SrPd2Ag3 (space group P6/mmm) / Meep, on r2SCAN / wire-grid polarization extinction ratio (PER) at 365 nm 22.6 dB / wire-grid pass-axis transmission (365 nm) 65 %